Calculated properties

When AgIrS$_2$ (No. 194) is calculated with r2SCAN, the basal-plane hole effective mass is 1.2 m0 and the m$_h$* along c is 0.48 m0.

When F$_6$IrLi (No. 148) is calculated with r2SCAN, the basal-plane hole effective mass is 48 m0 and the m$_h$* along c is 14 m0.

We ran r2SCAN+rVV10 on C$_{19}$H$_{19}$NS (No. 4) and found that its hole effective mass along b is 6.1 m0 and its hole effective mass along a is 18 m0.

We ran r2SCAN+rVV10 on Ac$_2$LaNa$_3$S$_6$ (No. 12) and found that its hole mass m$_h$ at 26 degrees from [10−1] is 1.4 m0, its hole effective mass along b is 2.3 m0 and its hole mass m$_h$ at 16 degrees from [101] is 2.4 m0.